## Fr2ZnF6 in Fm-3m, cubic
r2SCAN results
mean Bader charge (Fr): 0.96 e
mean Bader charge (Zn): 1.81 e
mean Bader charge (F): -0.62 e

## NbRh2Al3 in P4/mmm
r2SCAN results
mean Bader charge (Nb): 0.01 e
mean Bader charge (Rh): -2.29 e
mean Bader charge (Al): 1.52 e

## cubic lead pyroantimonate
r2SCAN results
mean Bader charge (Pb): 1.44 e
mean Bader charge (Sb): 3.03 e
mean Bader charge (O): -1.28 e

## LiInSi2O6 clinopyroxene
r2SCAN results
mean Bader charge (Li): 0.91 e
mean Bader charge (In): 2.04 e
mean Bader charge (Si): 3.34 e
mean Bader charge (O): -1.60 e

## NiTiVS4 in Imma, orthorhombic
r2SCAN results
mean Bader charge (Ni): 0.66 e
mean Bader charge (Ti): 1.81 e
mean Bader charge (V): 1.51 e
mean Bader charge (S): -0.99 e

## Sr2AsH in P21/c
r2SCAN+rVV10 results
mean Bader charge (Sr): 1.41 e
mean Bader charge (As): -2.03 e
mean Bader charge (H): -0.79 e

## K2AgP in Cmcm, orthorhombic
r2SCAN+rVV10 results
mean Bader charge (K): 0.75 e
mean Bader charge (Ag): -0.22 e
mean Bader charge (P): -1.27 e

## SrAu2Te2 in P-3m1, trigonal
r2SCAN+rVV10 results
mean Bader charge (Sr): 1.48 e
mean Bader charge (Au): -0.47 e
mean Bader charge (Te): -0.28 e